DFT results

Formula	Symmetry	Functional	Absorption of a small sphere in water (400 to 700 nm) [μm²/μm³]	Absorption of a small sphere in water (700 to 1350 nm) [μm²/μm³]
TiV₂Al₄	I4/mmm	DFT-r2SCAN	16	5.6
Fe₆ZnGe	P6̄m2	DFT-r2SCAN	14	5.0
LaSc2Pd2	I4/mmm	DFT-r2SCAN	25	6.0
Y₂HfIr₂In₃	Amm2	DFT-r2SCAN	17	4.6
La6SnBi	P4/mmm	DFT-r2SCAN	20	5.1
CaRuRhC₂	I4̄m2	DFT-r2SCAN	14	8.0
LaMgAgSn₂	I4̄m2	DFT-r2SCAN	14	6.7
SrPdCuGa₂	I4̄m2	DFT-r2SCAN	35	4.8
Hf₆BBi₂	P6̄2m	DFT-r2SCAN	14	4.0
TiTa₂Pd	P4mm	DFT-r2SCAN	16	4.0
PrIr₂B₂	Fddd	DFT-r2SCAN	11	9.7
Ta₂Ni₃Al	P6₃/mmc	DFT-r2SCAN	13	4.5